Calculated properties

When Li2TlSb in Fm-3m is calculated with r2SCAN meta-GGA, the calculated energy gap is 0.53 eV.
When SrScAgTe3 in P21/m is calculated with r2SCAN meta-GGA, the calculated energy gap is 0.65 eV.
We ran HSE06 hybrid DFT on AgBS₂ in C2/m and found that its calculated energy gap is 0.00 eV.
We ran DFT-LDA on 3R-molybdenum(IV) telluride (-1.5% equibiaxial strain in (0001)) and found that its calculated energy gap is 0.78 eV. In the lab, unstrained MoTe2 (2H, P63/mmc) shows a band gap of 1.0 eV (indirect, bulk).
We ran HSE06 hybrid DFT on UTl₂Te₃ in C2/m and found that its calculated energy gap is 0.98 eV.
When MnLiK₂O₄ in C2/m is calculated with r²SCAN+U, the calculated energy gap is 2.15 eV.
When Si₂Se in Cmcm is calculated with HSE06 hybrid DFT, the calculated energy gap is 0.51 eV.
When Rh₂Y₃ in P-3m1 is calculated with r2SCAN meta-GGA, the calculated energy gap is 0.00 eV. When Rh2Y3 (I4/mcm) is measured, the band gap is 0 eV (a metal, no gap).
We ran HSE06 hybrid DFT on PbAlO₂H₂F₃ in P-1 and found that its calculated energy gap is 5.93 eV.
We ran HSE06 hybrid DFT on Cd₂CaRb₂Te₄ in C2/m and found that its calculated energy gap is 2.19 eV.
When the (110) surface of CuPd₂Mg in Fm-3m (4.3 Å slab) is calculated with HSE06 hybrid DFT, the calculated energy gap is 0.00 eV.
We ran HSE06 hybrid DFT on Al₃As₂Sb in I-4m2 (-3% equibiaxial strain in (001)) and found that its calculated energy gap is 1.50 eV.
When MgFe₂MnN in P4/mmm (+1% equibiaxial strain in (001)) is calculated with WC, the calculated energy gap is 0.00 eV.
We ran r2SCAN meta-GGA on NiRh4Cu in P4/mmm and found that its calculated energy gap is 0.00 eV.
We ran HSE06 hybrid DFT on TiCo₂Te₃ in P2₁/m and found that its calculated energy gap is 0.00 eV.
We ran HSE06 hybrid DFT on Ta₄CoS₈ in P6₃/mmc and found that its calculated energy gap is 0.00 eV.
When RhMnLaO₄ in P3 is calculated with r²SCAN+U, the calculated energy gap is 0.75 eV.
We ran sX-LDA on InAgPdHf in F-43m and found that its calculated energy gap is 0.00 eV.
We ran WC on Sn₄Se₃Te in Cmmm and found that its calculated energy gap is 0.00 eV.
When HfTaC in P3m1 is calculated with r2SCAN meta-GGA, the calculated energy gap is 0.00 eV.
We ran HSE06 hybrid DFT on Mn₂CeTl₃Se₆ in C2/m and found that its calculated energy gap is 0.00 eV.
We ran TASK on double perovskite TaInCa₂O₆ and found that its calculated energy gap is 5.30 eV.
When PaAu3 in Fm-3m is calculated with r2SCAN meta-GGA, the calculated energy gap is 0.00 eV.
When Ga₂CaTe₄ in I-4 is calculated with HSE06 hybrid DFT, the calculated energy gap is 2.28 eV.